formula	symmetry	case	lab value	theory	enthalpy of formation [eV per atom]
BaZn(CO3)F2	P63/m	no spin	-	r2SCAN+rVV10	-2.6
MnCoAs	Pnma	-	-	r2SCAN	-0.3
Ni2Si	I4/mmm	-	Ni2Si (δ, orthorhombic, Pnma): formation enthalpy -33.6 kcal/mol	PBE	-0.4
Ir2AcB2	P6222	-	-	PBE	-0.6